When Cs2La4Cu4S9 (space group C2/m) is calculated with r2SCAN+rVV10, the E_hull is 32 meV/atom, the cohesive energy is 4.97 eV/atom and the mass density is 4.78 g/cm³. We ran r2SCAN meta-GGA on Sr2GeO4 (space group #139) and found that its E_hull is 75 meV/atom, its cohesive energy is 5.36 eV/atom and its mass density is 5.70 g/cm³. When the sodium calcium hafnium hydride Na2CaHfH8 (space group #82) is calculated with r2SCAN meta-GGA, the E_hull is 69 meV/atom, the cohesive energy is 2.87 eV/atom, the mass density is 3.20 g/cm³ and the formation energy E_f calculated with spin–orbit coupling (SOC) is -0.426 eV/atom. We ran r2SCAN meta-GGA on PdAsO4·H2O (space group #15) and found that its E_hull is 10 meV/atom, its cohesive energy is 3.83 eV/atom and its mass density is 4.50 g/cm³. When (CH3NH3)2NaRuCl6 (space group #12) is calculated with r2SCAN+rVV10, the E_hull is 44 meV/atom, the cohesive energy is 3.55 eV/atom and the mass density is 2.21 g/cm³. We ran r2SCAN meta-GGA on the rubidium uranium oxide Rb2U2O7 (space group #14) and found that its E_hull is 12 meV/atom, its cohesive energy is 5.99 eV/atom, its mass density is 6.41 g/cm³ and its formation energy E_f calculated with spin–orbit coupling (SOC) is -3.084 eV/atom. In the lab, Rb2U2O7 (phase not stated) shows a formation enthalpy of -3232 kJ/mol (298.15 K, solution calorimetry). When PdAsS (space group #60) is calculated with r2SCAN+rVV10, the E_hull is 50 meV/atom, the cohesive energy is 3.90 eV/atom and the mass density is 6.00 g/cm³. We ran r2SCAN+U+rVV10 on the potassium silver cobalt chloride KAgCoCl5 (space group #15) and found that its E_hull is 50 meV/atom and its mass density is 3.08 g/cm³. We ran r2SCAN meta-GGA on Rb2(H3PO4)(SeO4) (space group Pc) and found that its E_hull is 0.0 meV/atom, its cohesive energy is 4.08 eV/atom and its mass density is 3.12 g/cm³. When the rubidium magnesium ruthenium bromide RbMgRuBr6 (space group #149) is calculated with r2SCAN+rVV10, the E_hull is 57 meV/atom, the cohesive energy is 3.18 eV/atom and the mass density is 3.92 g/cm³. When SrAl2TeO6 (space group #15) is calculated with r2SCAN meta-GGA, the E_hull is 50 meV/atom, the cohesive energy is 5.49 eV/atom, the mass density is 4.35 g/cm³ and the formation energy E_f calculated with spin–orbit coupling (SOC) is -2.655 eV/atom. When Tc2Br3F3 (space group #13) is calculated with r2SCAN+rVV10, the E_hull is 64 meV/atom, the cohesive energy is 3.87 eV/atom and the mass density is 4.52 g/cm³.